Simulation summary

crystal & symmetry & functional & remark & result \\
\hline
3R-CaSi2 & - & r2SCAN+rVV10 & - & magnetic moment 0.00 μB/formula unit \\
V3Mn2Pb3O12F & P63/m, hexagonal & r²SCAN & - & magnetic moment per formula unit 0.00 μB \\
Mn2NiCaO6 & Cmmm, orthorhombic & r2SCAN+U & the magnetic order is undecided & total spin moment 6.0 μB/formula unit \\
Th5N6H2 & R-3m, rhombohedral & r2SCAN+rVV10 & - & total magnetic moment per formula unit 0.00 μB \\